First-principles data

[r2SCAN with HSE06 band edges] CdZnS2 (P-4m2), Ni on Zn's site, in the growth that favours it most: formation energy with Fermi level at valence band top (charge +2) = 0.97 eV, formation energy with Fermi level at valence band top (charge +1) = 0.03 eV, formation energy with Fermi level at valence band top (charge 0) = 0.45 eV, formation energy with Fermi level at valence band top (charge -1) = 2.69 eV, formation energy with Fermi level at valence band top (charge -2) = 6.20 eV
[r2SCAN+rVV10 with HSE06 band edges] YSbS3 (P21/m), S vacancy, site 2e at 0.46 0.25 0.33, in the growth that favours it most (remark: further charges may be stable): formation energy with Fermi level at valence band top (charge +2) = -0.32 eV, formation energy with Fermi level at valence band top (charge +1) = 0.62 eV, formation energy with Fermi level at valence band top (charge 0) = 1.16 eV, formation energy with Fermi level at valence band top (charge -1) = 2.38 eV, formation energy with Fermi level at valence band top (charge -2) = 3.54 eV
[r2SCAN with HSE06 band edges] NbGaSr₂O₆ (I4/m, no. 87), O vacancy, 4e position (0, 0, 0.25), grown under conditions most conducive to this defect (remark: further charges may be stable): formation energy with Fermi level at valence band top (charge +2) = -4.92 eV, formation energy with Fermi level at valence band top (charge +1) = -1.39 eV, formation energy with Fermi level at valence band top (charge 0) = 2.06 eV, formation energy with Fermi level at valence band top (charge -1) = 6.22 eV, formation energy with Fermi level at valence band top (charge -2) = 10.70 eV, formation energy with Fermi level at valence band top (charge -3) = 15.76 eV
[r2SCAN with HSE06 band edges] aluminum vanadate (C2/m, no. 12), interstitial H atom, growth conditions most conducive to defect formation: formation energy with Fermi level at valence band top (charge +1) = -2.19 eV, formation energy with Fermi level at valence band top (charge 0) = 0.43 eV
[r2SCAN+rVV10 with HSE06 band edges] Rb2Zn2AsP (P-6m2), O on P's site, in the growth that favours it most (remark: further charges may be stable): formation energy with Fermi level at valence band top (charge +1) = 2.15 eV, formation energy with Fermi level at valence band top (charge -1) = 4.50 eV
[r2SCAN with HSE06 band edges] Sn₂BeMgP₄ (I-4, no. 82), Be vacancy, growth conditions most conducive to defect formation: formation energy with Fermi level at valence band top (charge -2) = 4.07 eV
[r2SCAN+rVV10 with HSE06 band edges] AgBaTeF (P4/nmm, no. 129), Te-on-F antisite, growth conditions most conducive to defect formation (remark: further charges may be stable): formation energy with Fermi level at valence band top (charge -1) = 4.24 eV
[r2SCAN with HSE06 band edges] Be₂BaSi₂O₇ (Pmn2₁, no. 31), Be vacancy, growth conditions most conducive to defect formation (remark: further charges may be stable): formation energy with Fermi level at valence band top (charge +3) = 1.69 eV, formation energy with Fermi level at valence band top (charge +2) = 2.10 eV, formation energy with Fermi level at valence band top (charge +1) = 3.21 eV, formation energy with Fermi level at valence band top (charge 0) = 4.22 eV, formation energy with Fermi level at valence band top (charge -1) = 6.34 eV, formation energy with Fermi level at valence band top (charge -2) = 8.59 eV